| formula | space group | method | result |
|---|---|---|---|
| rhombohedral ScBH | R$\bar{3}$m | DFT (r2SCAN) | unit cell volume (hexagonal axes) 169.6 Å³; number of atoms in the cell 18; volume per atom 9.420 Å³ |
| Na3SnBi2 | Cmcm | r²SCAN+rVV10 | volume of the unit cell (24 atoms) 648.0 Å³; volume per atom 27.00 Å³ |
| SrMg2Cu9 | P63/mmc | DFT (r2SCAN) | cell volume (Z = 2) 354.7 Å³ |
| tetragonal CsBr$_{2}$Cl | P4/mmm | DFT-PBEsol | unit-cell volume 184.2 Å³; number of atoms in the cell 4 |
| cubic LaTi$_{2}$Al$_{20}$ | Fd$\bar{3}$m | rev-vdW-DF2 | volume of the unit cell 3191 Å³; number of atoms in the cell 184 |
| Mg4YSc3Ir2 | Amm2 | DFT-PBEsol | cell volume V (Z = 2) 421.9 Å³ |
| β-InSe | P63/mmc | DFT (LDA) | volume of the unit cell 224.2 Å³; number of formula units Z 4; volume per atom 28.03 Å³ |
| trigonal In$_{2}$AlPSb$_{2}$ | P3m1 | PET-OMAD-S (machine-learned potential) | volume of the unit cell 177.1 Å³; number of formula units Z 1 |
| rhombohedral Ir | R$\bar{3}$m | MS2 | volume of the conventional unit cell (hexagonal axes) 126.0 Å³; number of atoms in the cell 9 |
| orthorhombic Al$_{5}$Cd | Pmma | PET-OMat-S (machine-learned potential) | cell volume 220.0 Å³; number of formula units Z 2 |
| triclinic In$_{2}$GaAlSb$_{2}$As$_{2}$ | P1 | rev-vdW-DF2 | conventional cell volume (8 atoms) 236.8 Å³ |
| orthorhombic Pt$_{3}$CuNi$_{4}$ | Pmm2 | DFT-PBEsol | cell volume (8 atoms) 99.52 Å³ |
| tetragonal SrPbHfTiO$_{6}$ | I$\bar{4}$ | DFT-PBE | cell volume V (Z = 2) 263.6 Å³ |
| orthorhombic Fe$_{4}$PdPt$_{3}$ | C222 | SevenNet-l3i5 (machine-learned potential) | unit cell volume 220.1 Å³; number of formula units Z 2 |
| C6Br6 | P21/c | r²SCAN+D3(BJ) | unit cell volume (24 atoms) 523.8 Å³ |
| trigonal InGaSb$_{2}$ | P3m1 | PBE+D3(BJ) | cell volume V 129.2 Å³; number of formula units Z 1 |